According to HSE06, C4 Ca1 Mg3 N8 in R-3m (remark: doubtful: it includes the strain energy of another functional's geometry) has an energy of mixing ΔE_mix (reference states: MgCN2 and CaCN2, both in space group R-3m) of 25.02 meV atom⁻¹.